[r²SCAN] Eu₃HF₅ [#44]: unit cell volume (18 atoms) = 290.3 Å³
[r²SCAN+rVV10] CuCo(SCN)4 [P2/m]: unit cell volume (Z = 1) = 218.8 Å³
[r²SCAN] Mg₂ZnN₂ [#12]: cell volume V (Z = 4) = 265.2 Å³
[r²SCAN] Rb₂La₂CeO₆ [#12]: cell volume = 462.2 Å³, number of formula units Z = 2
[PET-OMAD-S+D3(BJ) (machine-learned potential)] sulfur (S) [#20]: cell volume = 170.9 Å³, number of atoms in the cell = 8
[LAK] γ-silicon nitride: conventional cell volume = 463.8 Å³, number of formula units Z = 8
[GFN1-xTB (tight binding)] diamond-cubic Ge [Fd-3m]: cell volume V (8 atoms) = 195.2 Å³
[r²SCAN+U] Pb₂CeFeO₆ [#146]: unit-cell volume (hexagonal axes) = 430.2 Å³, number of atoms in the cell = 30
[MACE-MPA-0 (machine-learned potential)] La3Si2 [P4/mbm]: volume of the unit cell = 277.5 Å³, number of atoms in the cell = 10
[r²SCAN] HfTi2Fe3Ir2RhGa3 [Cm]: cell volume (24 atoms) = 326.1 Å³
[LDA+U] Ca₃MnO₄ [#12]: cell volume V (Z = 2) = 198.6 Å³
[revPBE] rock-salt sodium hydride: volume of the unit cell (Z = 4) = 118.7 Å³
[PET-OMat-S (machine-learned potential)] Ga₂In₅As₂Sb₅ [#160]: cell volume (hexagonal axes) = 1373 Å³, number of atoms in the cell = 42, volume per atom = 32.68 Å³
[r²SCAN] YNi₄As₂ [#136]: cell volume V = 194.3 Å³, number of atoms in the cell = 14, volume per atom = 13.88 Å³
[HSE06+D3] PbTe₃ [#123]: cell volume (Z = 1) = 125.4 Å³
[HISS] SnHg₄Se₄Te [#119]: unit cell volume (Z = 2) = 633.6 Å³
[r²SCAN] Nd₃Ag₄Sn₄ [#71]: unit-cell volume (Z = 2) = 535.0 Å³, volume per atom = 24.32 Å³
[PET-OMat-S (machine-learned potential)] B2 FeCo [#221]: volume of the conventional unit cell = 22.96 Å³, number of atoms in the cell = 2
[r²SCAN] InAl₃AsSb₃ [#156]: unit cell volume = 233.9 Å³, number of atoms in the cell = 8, volume per atom = 29.24 Å³
[GGA-PBEsol] AuIn₅S₄Se₄ [#111]: volume of the unit cell = 361.7 Å³, number of formula units Z = 1
[r²SCAN] Ba3N2 [R-3c]: unit cell volume (hexagonal axes, 30 atoms) = 794.4 Å³
[r²SCAN] cubic perovskite SrVO₃: volume of the unit cell (Z = 1) = 56.65 Å³
[r²SCAN+U+rVV10] Na₂TlMnCl₈ [#2]: unit cell volume (12 atoms) = 298.1 Å³
[r²SCAN] silver metagermanate (Ag₂GeO₃) [#36]: volume of the unit cell (24 atoms) = 343.4 Å³, volume per atom = 14.31 Å³
[LDA] Rb₆TeSe₂ [#71]: volume of the conventional unit cell = 751.6 Å³, number of atoms in the cell = 18
[r²SCAN] Pb₄Zn₂S₃Se₃ [#12]: unit-cell volume = 598.2 Å³, number of atoms in the cell = 24, volume per atom = 24.92 Å³
[r²SCAN] Zr₄Pd₄In₂BiSb [#82]: unit-cell volume (Z = 2) = 522.8 Å³, volume per atom = 21.78 Å³
[r²SCAN+rVV10] vanadyl phosphate (VO(PO₄)) [#85]: unit cell volume (Z = 2) = 153.0 Å³, volume per atom = 10.93 Å³
[r²SCAN] SrCaAgF₅ [#129]: cell volume = 1155 Å³, number of formula units Z = 10, volume per atom = 14.44 Å³
[GGA-PBEsol] CdAg [P-6m2]: cell volume (2 atoms) = 36.45 Å³
[GGA-PBEsol] BiSi₂NbO₈ [#119]: unit cell volume = 277.8 Å³, number of formula units Z = 2
[r²SCAN] zircon-type BTaO₄: unit cell volume (Z = 4) = 213.3 Å³, volume per atom = 8.886 Å³